Compound	Symmetry	Functional	Remark	Result
TiO2-II	-	HSE06	-	unit cell volume 121.3 Å³; number of atoms in the cell 12; volume per atom 10.11 Å³
NiPtSi2	No. 31	PBEsol	-	unit cell volume (Z = 2) 107.6 Å³
LiIn	Fd-3m	LAK	-	unit cell volume 339.7 Å³; number of atoms in the cell 16
AuNaAs	No. 194	WC	-	unit cell volume 134.1 Å³; number of atoms in the cell 6; volume per atom 22.35 Å³
AgCSe3	No. 167	MACE-MPA-0 (machine-learned potential)	doubtful: it relaxed to a cell whose proportions differ from the given one's by over 8%	unit cell volume (hexagonal axes, Z = 6) 699.6 Å³; volume per atom 23.32 Å³
RhNb4Ta3	No. 123	PET-OMat-S (machine-learned potential)	-	unit cell volume (8 atoms) 142.2 Å³
Pd5Rh8Nb3	No. 12	r2SCAN	-	unit cell volume 937.0 Å³; number of formula units Z 4; volume per atom 14.64 Å³
CuRbBr2F	No. 11	r2SCAN+U+rVV10	-	unit cell volume 244.3 Å³; number of atoms in the cell 10
MnCa2N3	No. 71	r2SCAN+rVV10	-	unit cell volume 157.6 Å³; number of atoms in the cell 12; volume per atom 13.13 Å³
TbScBr2Cl4	P42nm	r2SCAN+rVV10	-	unit cell volume 449.1 Å³; number of formula units Z 2
SnZnPd2La2	No. 7	PET-OMAD-S (machine-learned potential)	-	unit cell volume 276.3 Å³; number of atoms in the cell 12
LiNaS2	No. 119	PBEsol	-	unit cell volume 200.4 Å³; number of formula units Z 2